First-principles data

| crystal | space group | case | observed | functional | remark | net magnetization [μ_B/atom] |
|---|---|---|---|---|---|---|
| TbCrO₄ | I4₁/amd, no. 141 | - | - | r2SCAN+U | 4f moments left out | 0.2 |
| Ba₄PuRu₃O₁₂ | R3̄m, no. 166 | - | - | r2SCAN+U | - | 0.0 |
| Zn₄Ti₅SnO₁₆ | Cm, no. 8 | - | - | r2SCANh | - | 0.0 |
| FeRhAl2 | P4/mmm | - | - | HSE06 | - | 0.1 |
| AgErS₂ | R3̄m, no. 166 | - | - | PBEsol+SOC | - | 0.7 |
| CaLa2N | R-3m | - | - | r2SCAN+rVV10 | - | 0.0 |
| BaPtI4 | I4/mcm | - | - | r²SCAN | - | 0.0 |
| NbV₂Pd₆ | C2/m, no. 12 | - | - | r²SCAN | - | 0.0 |
| Fe₂O₃ | Pmma, no. 51 | - | Fe2O3 (maghemite): saturation moment per atom 0.472 μB (powder) | r2SCAN+U | - | 0.0 |
| Y₂Fe₃Co | R3̄m, no. 166 | - | - | r²SCAN | - | 1.1 |
| ZrTa₂AlC₂ | P6₃/mmc, no. 194 | - | - | r²SCAN | - | 0.0 |
| LiFeHf₂O₆ | R3, no. 146 | constrained to the LiFeTi₂O₆ lattice | - | vdW-DF-cx+U | - | 0.5 |